First-principles data

Formula; Symmetry; System; Method; Result
gadolinium iron oxide (Gd₃FeO₆); Cmc2₁, orthorhombic; -; hybrid DFT (HSE06); "sizes of the largest moments within atomic spheres (Gd) 6.88 μB; sizes of the largest moments within atomic spheres (Fe) 3.77 μB; sizes of the largest moments within atomic spheres (O) 0.20 μB"
Hf₆C₅O; C2/m, monoclinic; -; DFT (r2SCAN); "states at Fermi level with spin-orbit coupling 0.19 per eV per atom; cohesive energy with spin-orbit coupling 7.84 eV/atom"
neptunium iridium germanide (NpIr₂Ge₂); I4/mmm, tetragonal; -; DFT (r2SCAN); formation energy -0.68 eV/atom
lanthanum ruthenium palladium carbide (La₂RuPdC); P4/mmm, tetragonal; -; DFT (r2SCAN); "quadrupole coupling size (Ru) 368 MHz; highest NQR line (Ru) 110 MHz; field gradient Vzz (Pd) 4.96 ×10²¹ V/m²; field gradient's asymmetry (Pd) 0.00; quadrupole coupling size (Pd) 79.2 MHz; highest NQR line (Pd) 23.8 MHz"
intermetallic Zr₄CoBi₂; I4/mcm, tetragonal; -; DFT (r2SCAN); bulk modulus 85 GPa
strontium manganese hafnium selenide (Sr₂MnHfSe₅); Cmc2₁, orthorhombic; -; r2SCAN+rVV10 shifted to the HSE06 gap; "refractive index at long wavelengths 2.62; electronic permittivity 6.86; refractive index at 589 nm 2.92; birefringence at long wavelengths 0.143; birefringence at 589 nm 0.183; onset of direct absorption at 1 per μm 1.76 eV"
LaRuSn; Pnma; -; DFT (r2SCAN); "colour CIELAB (L*) 72; colour CIELAB (a*) 2; colour CIELAB (b*) -4; colour CIELAB (C*) 4"
rhombohedral tetraboron carbide; -; -; DFT (r2SCAN); "Frohlich mass (hole) 0.99 m_e; Frohlich mass (electron) 1.1 m_e"
cesium rubidium manganese fluoride (Cs₂RbMn₂F₇); I4/mmm, tetragonal; -; r2SCAN+U shifted to the HSE06 gap; "refractive index at 589 nm (across c) 1.55; refractive index at 589 nm (along c) 1.54"
magnesium cadmium selenide (MgCd₄Se₅); I4̄, tetragonal; -; r2SCAN+SOC; undoped Seebeck coefficient (900 K) -572 μV/K
KLi2SbSe3S; Cm; -; DFT (PBEsol); volume 25.8 Å³/atom
Ca₂BiO₂(AsO₄); Cmc2₁, orthorhombic; evaluated at temperature T = 300 K; DFT (r2SCAN); "median free path (heat carriers) 18 nm; median speed (heat carriers) 2.4 km/s; median lifetime (heat carriers) 7.9 ps"